Formula & Symmetry & experiment & Theory & Result \\
\hline
Cl$_{2}$F$_{4}$PdRb$_{2}$ & I4/mmm & - & r2SCAN & energy above hull 26 meV/atom; cohesive energy 3.31 eV/atom; density 3.87 g/cm³ \\
brannerite-type magnesium metavanadate & - & - & r2SCAN & energy above hull 13 meV/atom; cohesive energy 5.78 eV/atom; density 3.65 g/cm³ \\
CsPbScTe$_{3}$ & P2$_{1}$/m & - & r²SCAN+rVV10 & energy above hull 53 meV/atom; cohesive energy 3.70 eV/atom; density 5.64 g/cm³; formation energy with spin-orbit coupling -1.081 eV/atom \\
BaGa$_{2}$I$_{8}$U & P2/m & - & r²SCAN+U & energy above hull 124 meV/atom; density 4.49 g/cm³ \\
BeCeNiSi$_{2}$ & I$\bar{4}$m2 & - & r2SCAN & energy above hull 18 meV/atom; cohesive energy 5.02 eV/atom; density 5.75 g/cm³ \\
Li2Mg2P3O9N & P213 & - & r2SCAN & energy above hull 1 meV/atom; cohesive energy 5.29 eV/atom; density 2.76 g/cm³ \\
CrVO4-type titanium(III) phosphate & - & - & r²SCAN+U & energy above hull 0.0 meV/atom; density 3.50 g/cm³ \\
CoNpO$_{5}$Sr & C2/c & - & r²SCAN+U & energy above hull 46 meV/atom; density 6.32 g/cm³; formation energy with spin-orbit coupling -2.833 eV/atom \\
Cl$_{4}$CoHg & P$\bar{4}$2c & - & r²SCAN+U+rVV10 & energy above hull 80 meV/atom; density 4.18 g/cm³; formation energy with spin-orbit coupling -0.834 eV/atom \\
CrCmOS$_{2}$ & C2/m & - & r2SCAN & energy above hull 0.0 meV/atom; cohesive energy 5.37 eV/atom; density 7.63 g/cm³; net moment 0.00 μB per formula unit; formation energy with spin-orbit coupling -2.156 eV/atom \\
CeCuF$_{8}$Rb$_{2}$ & P$\bar{1}$ & - & r2SCAN & energy above hull 51 meV/atom; cohesive energy 4.51 eV/atom; density 4.43 g/cm³ \\
As$_{2}$CsSe$_{4}$ & P$\bar{1}$ & - & r²SCAN+rVV10 & energy above hull 6 meV/atom; cohesive energy 3.01 eV/atom; density 4.93 g/cm³ \\
Li3CeNp2Se6 & C2/m & - & r2SCAN & energy above hull 6 meV/atom; cohesive energy 4.53 eV/atom; density 6.14 g/cm³; formation energy with spin-orbit coupling -1.776 eV/atom \\
SrCuAs2O7 & P21/c & - & r2SCAN & energy above hull 0.0 meV/atom; cohesive energy 4.57 eV/atom; density 4.60 g/cm³ \\
Bi$_{4}$PbTe$_{7}$ & P$\bar{3}$m1 & density 7.89 g/cm³ (kochkarite, calculated from X-ray cell), formation enthalpy -223 kJ/mol & r²SCAN+rVV10 & energy above hull 1 meV/atom; cohesive energy 2.87 eV/atom; density 7.69 g/cm³; formation energy with spin-orbit coupling -0.225 eV/atom \\
cesium tetrachloroferrate(III) & Pnma & density 2.74 g/cm³ (BaSO4 type, single crystal) & r²SCAN+U+rVV10 & energy above hull 9 meV/atom; density 2.90 g/cm³ \\